Calculated properties

La3Al3Si [Imm2] was studied in DFT-r2SCAN, where its elastic constant C44 equals 34.1 GPa, its elastic constant C55 equals 34.1 GPa and its elastic constant C66 equals 48.0 GPa.
Within DFT-r2SCAN, Sr4CuAg3 [Pmm2] is found to have an elastic constant C44 of 19.5 GPa, an elastic constant C55 of 17.3 GPa and an elastic constant C66 of 17.1 GPa.
V5W5Cr2 [C2/m] was studied in DFT-r2SCAN, where its elastic constant C44 equals 126 GPa, its elastic constant C55 equals 69.5 GPa, its elastic constant C66 equals 79.2 GPa, its elastic constant C15 equals -1.4 GPa, its elastic constant C25 equals -3.9 GPa and its elastic constant C35 equals 3.7 GPa.
Within DFT-r2SCAN, Ni3Pd3Sn2 [Pmmm] is found to have an elastic constant C11 of 241 GPa, an elastic constant C12 of 143 GPa, an elastic constant C13 of 143 GPa, an elastic constant C22 of 243 GPa, an elastic constant C23 of 138 GPa and an elastic constant C33 of 234 GPa.